First-principles data

1. GaAs/GaAs1−xSbx (x = 0.125), strained to GaAs (001): HSE06 + SOC electron barrier from GaAs into GaAs0.875Sb0.125 -0.0328 eV, hole barrier from GaAs into GaAs0.875Sb0.125 -0.215 eV, computed energy gap of GaAs 1.30 eV, computed energy gap of GaAs0.875Sb0.125 1.06 eV
2. ordered Ba0.5Ca0.5SnO3 (space group P4/mmm): HSE mean atomic volume 13.5 Å3/atom
3. luzonite-type In0.25Ga0.75As, substitutional vanadium impurity at the Ga site: r²SCAN+rVV10 with HSE06 band edges number of unpaired electrons per defect of charge 0 2
4. CaSbO2I (space group Cmcm): r²SCAN convex hull distance ΔE_hull 0.0 meV atom⁻¹, cohesive energy per atom 4.33 eV atom⁻¹, calculated density 5.17 g/cm³, formation energy with SOC -2.008 eV atom⁻¹
5. vanadium oxide (VO2) (space group C2/m): r²SCAN+U electron effective mass for density of states calculations 1.8 m_e, Nc at 300 K 6.3e+19 cm^-3, E(next same-spin CB) − E(lowest CB) 0.30 eV, separation between the spin-up and spin-down conduction band minima 0.72 eV, hole effective mass mh* 1.3 m_e, effective hole mass for density of states calculations 1.0 m_e
6. BaMgO8Si2Sr2 (space group P-3m1), substitutional Li impurity at the Sr site, in the growth that favours it most: r²SCAN with HSE06 band edges (remark: further charges may be stable) defect formation energy with EF halfway between the VBM and CBM -0.24 eV
7. Ta-Rh-Zn compound Ta2Rh9Zn (space group P4/mmm): r²SCAN real dielectric function ε1(633 nm) 0.32, imaginary part of the dielectric function at 633 nm 34
8. orthorhombic BiO4V: PBEsol+U computed lowest direct bandgap 2.763 eV
9. calcium ferrite-type Al2MgO4 (space group Pnma): r²SCAN a-axis thermal pressure coefficient at 300 K 4.5 MPa/K, thermal pressure coefficient along the b axis at 300 K 5.9 MPa/K, c-axis thermal pressure coefficient at 300 K 6.4 MPa/K
10. ordered Mg0.75Cd0.125Zn0.125O (space group P4/mmm), at 300 K: r²SCAN lattice thermal conductivity along the a axis 12 W/mK, κL along b 12 W/mK, κL,c 11 W/mK
11. P-62m TaN(11-20)/I4/m Nb5Te4(110): r²SCAN+rVV10 minimum atom–atom distance between film and substrate 2.12 Å
12. magnesium chromium fluoride (MgCrF6) (space group P312): r²SCAN+U convex hull distance ΔE_hull 21 meV atom⁻¹, calculated density 3.54 g/cm³
13. calcium copper zinc silicide (Ca2CuZn4Si3) (space group P-4m2): r²SCAN Young modulus 101 GPa, Poisson ratio (ν) 0.29, calculated density 4.67 g/cm³, bulk modulus of elasticity 79.3 GPa
14. B2 HfPd: r²SCAN scattering efficiency of the most intense Raman band 0 ×10⁻⁹ per cm per sr, combined scattering efficiency of all Raman-active modes 0 ×10⁻⁹ per cm per sr
15. Sr3In2Sn3 (space group Cmcm): r²SCAN density of electronic states at εF 0.27 per eV per atom
16. delafossite AgAlO2 (space group R-3m), hole carriers: PBEsol on HSE06 bands (remark: The mobility isn't shown to be converged with the carriers' mesh of wavevectors; The power factor isn't converged with the carriers' mesh of wavevectors) carrier drift mobility in the a direction at 300 K 26 cm²/Vs, carrier drift mobility in the c direction at 300 K 24 cm²/Vs
17. hafnium niobium nitride (Hf4NbN5) (space group I4/m): r²SCAN, quasi-harmonic to first order mean linear thermal expansion coefficient at 300 K from r2SCAN 6.8 ×10⁻⁶ K⁻¹, average linear thermal expansion coefficient from 300 to 1000 K calculated with r2SCAN 7.9 ×10⁻⁶ K⁻¹, average Grüneisen parameter at 300 K (r2SCAN) 1.98, thermal pressure coefficient αK_T at 300 K calculated with r²SCAN 5.71 MPa/K
18. Fm-3m Au(111)/C2/c Lu2SiO5(11-1): r²SCAN+rVV10 (remark: this method failed a lab check: work of separation) W_sep 0.881 J m⁻²
19. Sc2PSbO8 (space group Cmmm): SevenNet-0 (machine-learned potential) formation energy per atom -2.40 eV atom⁻¹
20. calcium bismuth sulfide (CaBi4S7) (space group Cm): r²SCAN + SOC (remark: The undoped crystal's own electrons and holes change the coefficient by 10 μV/K or more up to 10¹⁹ per cm³ at 900 K, and the second set's often at heavier doping and lower temperature too. Those values, of which some even have their sign reversed, hang on the gap, and on giving electrons and holes the same relaxation time. r2SCAN usually makes a gap too narrow. HSE06 gives these bands a gap of 1.00 eV) Seebeck coefficient at zero doping and T = 600 K -302 uV/K, Seebeck coefficient at zero doping and T = 900 K -260 uV/K
21. MgPt4Zn8 (space group I4/mmm): r²SCAN computed E_gap 0.00 eV
22. LaBi2TaO7 (space group Imma): r²SCAN shifted to the HSE06 gap + SOC computed E_onset − Eg 0.35 eV, absorption threshold for vertical transitions at α = 10 μm⁻¹ 3.58 eV, direct contribution to the absorption coefficient at 589 nm 0.00 per μm, ideal solar cell efficiency for a 0.5 μm thick absorber with direct absorption only 10.8 %
23. Cu2O2ScSe2Y (space group P4mm): r²SCAN (remark: signs depend on the cell's orientation) linear EO (Pockels) coefficient r51 5.60 pm/V, linear EO (Pockels) coefficient r13 2.02 pm/V, linear EO (Pockels) coefficient r33 0.02 pm/V
24. B2Cu2N3Y3 (space group I4/mmm): r²SCAN real dielectric function ε1(633 nm) 2.0, imaginary part of the dielectric function at 633 nm 3.6